First-principles data

r2SCAN+rVV10 gives Pb2CdO2Br2 (C2/m) (for T = 600 K) a lattice thermal conductivity within one 100 nm grain (a) of 1.1 W/(m K), a lattice thermal conductivity within one 100 nm grain (b) of 1.3 W/(m K) and a lattice thermal conductivity within one 100 nm grain (c) of 0.64 W/(m K).
r²SCAN predicts that ZrO2 (Pnma) (at 300 K) has a lattice thermal conductivity within one 100 nm grain (a) of 6.7 W/(m K), a lattice thermal conductivity within one 100 nm grain (b) of 11 W/(m K) and a lattice thermal conductivity within one 100 nm grain (c) of 9.3 W/(m K).